DFT results

With DFT-PBE, we obtain for Ba2FeAs2 (space group Ibam, no. 72) a net magnetic moment of 0.00 μB/formula unit.
With DFT (LDA), we obtain for GaSnSbO6 (space group P42nm, no. 102) a total magnetic moment of 0.00 μB per formula unit.
Calculations on CoIrPt4 (space group C2/m, no. 12) with DFT-PBEsol (remark: another spin order may be lower) yield a total magnetic moment per formula unit of 3.13 μB.
With DFT-r2SCAN, we obtain for K2ZrSiO5 (space group Cmcm, no. 63) a net magnetic moment of 0.00 μB per formula unit.
With DFT-r2SCAN, we obtain for YFe3 (space group R-3m, no. 166) a magnetic moment of 6.5 μB per formula unit.
Calculations on V6FeAl (space group Pm-3) with DFT-r2SCAN yield a total spin moment per formula unit of 0.6 μB.
With r2SCAN+rVV10, we obtain for Ba3SiO5 (space group I4/mcm) a net moment of 0.00 μB/formula unit.
Calculations on MnAlTe4 (space group P2/m, no. 10) with optB88-vdW (remark: other calculations of this phase find no net moment) yield a magnetic moment of 2.76 μB/formula unit.